Simulation summary

| compound | space group | theory | limiting barrier from InP by HSE06 at the most stable face [eV] |
|---|---|---|---|
| (110) silver bismuth tungstate surface | C2/m | band alignment (HSE06, as a correction to r2SCAN) | 0.81 |